Holes in La₃WO₆(BO₃) (P6₃) was studied in HSE06 + SOC (remark: The holes are so heavy that they may hop rather than move in bands, which the calculation assumes), where its Seebeck coefficient S at T = 600 K and doping concentration 1e+18 cm⁻³ equals 838 μV K⁻¹, its Seebeck coefficient S at T = 600 K and doping concentration 1e+19 cm⁻³ equals 640 μV K⁻¹, its Seebeck coefficient S at T = 600 K and doping concentration 1e+20 cm⁻³ equals 441 μV K⁻¹ and its Seebeck coefficient S at T = 600 K and doping concentration 1e+21 cm⁻³ equals 241 μV K⁻¹.